Computed values

With r²SCAN with HSE06 band edges, we obtain for Zn vacancy in Zn4Se3S [R3m] (site 3a at 0 0 0.25) a transition level ε(−1/−2) measured from the VBM of 1.13 eV and a transition level ε(−1/−2) measured down from the CBM of 1.34 eV.
Calculations on a niobium substitutional on titanium in Ti<sub>3</sub>GeO<sub>8</sub> [C222] (4k position, fractional coordinates 0.25, 0.25, 0.75) with hybrid DFT (HSE06) (remark: further charges may be stable) yield a transition level ε(+1/0) measured from the VBM of 3.86 eV and a transition level ε(+1/0) measured down from the CBM of 0.10 eV.
With DFT (r2SCAN), we obtain for holes trapped by the film itself in non-crystalline HfO<sub>2</sub> (averaged over sites) (remark: the same calculation in HSE06 failed its lab check; a learned potential made the glass) a transition level ε(+2/+1) measured from the VBM of 0.81 eV, a transition level ε(+1/0) measured from the VBM of 0.35 eV and a transition level ε(+2/0) measured from the VBM of 0.58 eV.
Calculations on Hf vacancy in Hf7ZrO16 [P-1] (site 2i at 0.33 0.09 0.97) with r²SCAN with HSE06 band edges yield a transition level ε(0/−3) measured from the VBM of 1.79 eV, a transition level ε(0/−3) measured down from the CBM of 3.79 eV, a transition level ε(−3/−4) measured from the VBM of 2.00 eV and a transition level ε(−3/−4) measured down from the CBM of 3.59 eV.
With hybrid DFT (HSE06), we obtain for a phosphorus–arsenic defect pair (P<sub>Ge</sub>–As<sub>Si</sub>) in zinc-blende Si<sub>0.5</sub>Ge<sub>0.5</sub> [F-43m] (alloy in an ordered configuration) (remark: As_Si–P_Ge can rearrange into a lower defect) a transition level ε(+1/0) measured from the VBM of 0.56 eV and a transition level ε(+1/0) measured down from the CBM of 0.53 eV.
With hybrid DFT (HSE06), we obtain for the selenium vacancy in AgLaSrSe<sub>2</sub>S [Cmcm] (remark: further charges may be stable) a transition level ε(+2/+1) measured from the VBM of 1.15 eV, a transition level ε(+2/+1) measured down from the CBM of 1.17 eV, a transition level ε(+1/0) measured from the VBM of 1.49 eV and a transition level ε(+1/0) measured down from the CBM of 0.82 eV.
With r²SCAN with HSE06 band edges, we obtain for Si on Ga's site in Cu2ScGaO4 [P-3m1] a transition level ε(+1/0) measured from the VBM of 2.46 eV and a transition level ε(+1/0) measured down from the CBM of 0.06 eV.
Calculations on a strontium substitutional on silver in AGGS (AgGaGeS<sub>4</sub>) [I-4] with r²SCAN with HSE06 band edges yield a transition level ε(−1/−3) measured from the VBM of 2.95 eV and a transition level ε(−1/−3) measured down from the CBM of 0.12 eV.
With r²SCAN+rVV10 with HSE06 band edges, we obtain for an iodine substitutional on selenium in Te<sub>2</sub>Se [P6<sub>3</sub>mc] a transition level ε(+1/0) measured from the VBM of 0.80 eV and a transition level ε(+1/0) measured down from the CBM of 0.00 eV.
With r²SCAN+rVV10 with HSE06 band edges, we obtain for the barium vacancy in SnBaS<sub>3</sub> [Pnma] (remark: further charges may be stable) a transition level ε(+4/+2) measured from the VBM of 0.33 eV, a transition level ε(+4/+2) measured down from the CBM of 1.36 eV, a transition level ε(+2/0) measured from the VBM of 0.68 eV, a transition level ε(+2/0) measured down from the CBM of 1.01 eV, a transition level ε(0/−2) measured from the VBM of 0.98 eV and a transition level ε(0/−2) measured down from the CBM of 0.71 eV.
With hybrid DFT (HSE06), we obtain for interstitial P in chalcopyrite Ga2AsP [I-42d] a transition level ε(+1/0) measured from the VBM of 0.98 eV, a transition level ε(+1/0) measured down from the CBM of 1.07 eV, a transition level ε(0/−1) measured from the VBM of 1.02 eV and a transition level ε(0/−1) measured down from the CBM of 1.03 eV.
With r²SCAN with HSE06 band edges, we obtain for the magnesium vacancy in magnesium silicide (Mg<sub>2</sub>Si) [Fm-3m] a transition level ε(0/−1) measured from the VBM of 0.03 eV, a transition level ε(0/−1) measured down from the CBM of 0.54 eV, a transition level ε(−1/−2) measured from the VBM of 0.10 eV and a transition level ε(−1/−2) measured down from the CBM of 0.46 eV.
Calculations on a chromium substitutional on tungsten in 2H-tungsten diselenide [P6<sub>3</sub>/mmc] with r²SCAN+rVV10 with HSE06 band edges yield a transition level ε(0/−1) measured from the VBM of 1.01 eV and a transition level ε(0/−1) measured down from the CBM of 0.49 eV.
Calculations on the magnesium self-interstitial in clinopyroxene magnesium metagermanate [C2/c] with hybrid DFT (HSE06) (remark: further charges may be stable) yield a transition level ε(+2/0) measured from the VBM of 3.10 eV and a transition level ε(+2/0) measured down from the CBM of 1.49 eV.
Calculations on As vacancy in CaCuAs [P63/mmc] with r²SCAN with HSE06 band edges (remark: further charges may be stable) yield a transition level ε(+1/0) measured from the VBM of 0.49 eV and a transition level ε(+1/0) measured down from the CBM of 0.02 eV.
Calculations on Sr on La's site next to Sr on La's site in hexagonal La2O3 [P-3m1] with DFT (r2SCAN) (remark: the host may rearrange around Sr_La–Sr_La(0)) yield a transition level ε(0/−2) measured from the VBM of 0.38 eV.
Calculations on the bismuth vacancy in bismuth telluroiodide (BiTeI) [P2<sub>1</sub>/m] with r²SCAN+rVV10 with HSE06 band edges yield a transition level ε(+1/−1) measured from the VBM of 0.71 eV, a transition level ε(+1/−1) measured down from the CBM of 1.02 eV, a transition level ε(−1/−3) measured from the VBM of 1.10 eV and a transition level ε(−1/−3) measured down from the CBM of 0.62 eV.
With hybrid DFT (HSE06), we obtain for a nickel substitutional on arsenic in CsAsSe<sub>2</sub> [Pbca] a transition level ε(+1/0) measured from the VBM of 0.01 eV, a transition level ε(+1/0) measured down from the CBM of 1.99 eV, a transition level ε(0/−1) measured from the VBM of 0.28 eV and a transition level ε(0/−1) measured down from the CBM of 1.73 eV.
With r²SCAN+rVV10 with HSE06 band edges, we obtain for Te on Hg's site in HgTe [P3221] (remark: further charges may be stable) a transition level ε(0/−2) measured from the VBM of 0.61 eV and a transition level ε(0/−2) measured down from the CBM of 0.34 eV.
Calculations on a fluorine substitutional on selenium in stannite copper cadmium germanium selenide with hybrid DFT (HSE06) yield a transition level ε(+1/0) measured from the VBM of 0.85 eV and a transition level ε(+1/0) measured down from the CBM of 0.00 eV.
With hybrid DFT (HSE06), we obtain for an yttrium–tungsten defect pair (Y<sub>Zr</sub>–W<sub>Hf</sub>) in ordered Hf<sub>0.5</sub>Zr<sub>0.5</sub>O<sub>2</sub> [Pc] (alloy in an ordered configuration) (remark: some electrons of W_Hf–Y_Zr(-4) may be the host's own; some electrons of W_Hf–Y_Zr(-5) may be the host's own) a transition level ε(−4/−5) measured from the VBM of 5.40 eV and a transition level ε(−4/−5) measured down from the CBM of 0.19 eV.
With hybrid DFT (HSE06), we obtain for interstitial Ta in BiTaO4 [Pnna] a transition level ε(+5/+1) measured from the VBM of 3.06 eV and a transition level ε(+5/+1) measured down from the CBM of 1.39 eV.
With r²SCAN with HSE06 band edges, we obtain for the oxygen vacancy in HgNa<sub>2</sub>O<sub>2</sub> [I4/mmm] (remark: further charges may be stable) a transition level ε(+1/0) measured from the VBM of 1.13 eV and a transition level ε(+1/0) measured down from the CBM of 1.83 eV.
With DFT (r2SCAN), we obtain for a sulfur–germanium defect pair (S<sub>O</sub>–Ge<sub>Si</sub>) in α-quartz silica [P3<sub>2</sub>21] a transition level ε(+1/0) measured from the VBM of 0.58 eV and a transition level ε(0/−1) measured from the VBM of 5.86 eV.